Simulation summary

With GGA-PBEsol, we obtain for B19 VPt in Pmma (+3.6% uniaxial strain along [100]) an average electron speed at the Fermi level of 3.039 10⁵ m/s, a strain energy of 20.50 meV atom⁻¹ and a uniaxial stress (tension positive) of 12.81 GPa.
Calculations on La2ScCu in P4mm with vdW-DF yield an average electron speed at the Fermi level of 2.509 10⁵ m/s.
Calculations on intermetallic Lu2PdAg in P4/mmm, #123 (in the Y2PdAg lattice) with GGA-PBEsol (remark: doubtful) yield an average electron speed at the Fermi level of 5.484 10⁵ m/s.
With GGA-PBEsol, we obtain for L12 AgCu3 in Pm-3m, #221 (remark: doubtful) an average electron speed at the Fermi level of 8.434 10⁵ m/s.
Calculations on Au2TiAl in P4/mmm with GGA-PBEsol (remark: doubtful) yield an average electron speed at the Fermi level of 4.452 10⁵ m/s.
Calculations on intermetallic Sn2CuIn in P4/mmm, #123 with HSE06 hybrid DFT (remark: doubtful) yield an average electron speed at the Fermi level of 11.04 10⁵ m/s.
With GGA-PBEsol, we obtain for intermetallic SrYAg2 in P4/mmm, #123 an average electron speed at the Fermi level of 4.459 10⁵ m/s, a G_VRH of 22.78 GPa, a polycrystalline Young's modulus (Hill) of 58.95 GPa, an elastic tensor component C11 of 72.11 GPa, an elastic tensor component C12 of 36.27 GPa and an elastic tensor component C13 of 33.04 GPa.